Formula  Space group  Method  Result
BaCaGe2  Pnma  r2SCAN  imaginary part of the interband dielectric function at 3 eV 13; imaginary part of the interband dielectric function at 5 eV 5.9
Sc5Ge3  P63/mcm  r2SCAN  imaginary part of the interband dielectric function at 0.5 eV 23; imaginary part of the interband dielectric function at 0.75 eV 20; imaginary part of the interband dielectric function at 1 eV 19; imaginary part of the interband dielectric function at 1.25 eV 18; imaginary part of the interband dielectric function at 1.5 eV 22; imaginary part of the interband dielectric function at 2 eV 20